Computed values

According to PET-OMat-S (machine-learned potential), delafossite copper gallium oxide (+1.2% biaxial strain parallel to (0001)) has a mean phonon thermal conductivity κ_ph at a temperature of 300 K of 15.97 W/mK, a phonon thermal conductivity perpendicular to the c-axis at 300 K of 11.18 W/mK, a lattice thermal conductivity parallel to c (300 K) of 25.55 W/mK and a mean phonon thermal conductivity κ_ph at 300 K, excluding phonon-isotope scattering of 16.17 W/mK.
According to PET-OMAD-S (machine-learned potential), K2S in Fm-3m has a mean phonon thermal conductivity κ_ph at a temperature of 300 K of 3.421 W/mK and a mean phonon thermal conductivity κ_ph at 300 K, excluding phonon-isotope scattering of 3.444 W/mK.
According to PET-OMAD-S+D3(BJ) (machine-learned potential), gallium arsenide (+3% [001] uniaxial strain) has a mean phonon thermal conductivity κ_ph at a temperature of 300 K of 33.06 W/mK, a phonon thermal conductivity perpendicular to the c-axis at 300 K of 32.43 W/mK, a lattice thermal conductivity parallel to c (300 K) of 34.33 W/mK and a mean phonon thermal conductivity κ_ph at 300 K, excluding phonon-isotope scattering of 33.68 W/mK. Experiment gives GaAs (F-43m) a thermal conductivity of 0.45 W/(cm K), or 45 W/(m K) (n-type). Experiment gives unstrained GaAs (F-43m) a thermal conductivity of 0.46 W/(cm K) (300 K) and a thermal conductivity of 46 W/(m K) (typical value).
According to PET-MAD-S 1.6 (machine-learned potential), cadmium telluride has a mean phonon thermal conductivity κ_ph at a temperature of 300 K of 5.807 W/mK and a mean phonon thermal conductivity κ_ph at 300 K, excluding phonon-isotope scattering of 5.930 W/mK. In the lab, it shows a thermal conductivity of 0.06 W/(cm K) (zincblende).